Crystal; Symmetry; Theory; Remark; E_onset (direct absorption, α = 1/μm) [eV]; Theoretical E_onset − Eg [eV]; E_onset (direct absorption, α = 10/μm) [eV]; Direct-transition absorption coefficient α(589 nm) [per μm]; Theoretical maximum power conversion efficiency of a 0.5 μm thick solar cell from direct absorption [%]
NiCoV4O12; P1, No. 1; r2SCAN+U shifted to the HSE06 gap; -; 3.31; 0.11; 3.83; 0.00; 2.2
Na2CuPdF8; Cmmm, No. 65; r2SCAN shifted to the HSE06 gap; -; 3.75; 0.09; 3.75; 0.00; 0.4
Mg2HfSnO6; R3, No. 146; r2SCAN shifted to the HSE06 gap; -; 5.77; 0.08; 6.20; 0.00; 0.0
Ba3SmRhO6; R-3c, No. 167; r2SCAN shifted to the HSE06 gap; 4f levels left out; 3.79; 0.09; 3.99; 0.00; 0.3
Np(OH)2Cl; P21/m, No. 11; r2SCAN shifted to the HSE06 gap; -; 3.67; 0.02; 5.41; 0.00; 0.6
Na3B3O5(OH)2; Pnma, No. 62; r2SCAN shifted to the HSE06 gap; -; 6.77; 0.36; 8.21; 0.00; 0.0
Rb2NaPdF6; I4/mmm; r2SCAN shifted to the HSE06 gap; -; 3.30; 0.61; 3.51; 0.00; 1.8
yttrium sulfate; Pbcn, No. 60; r2SCAN shifted to the HSE06 gap; -; 7.83; 0.10; 7.94; 0.00; 0.0